Calculated properties

α-GeSe in Pnma / r²SCAN+rVV10 / unit-cell volume (8 atoms): 189.2 Å³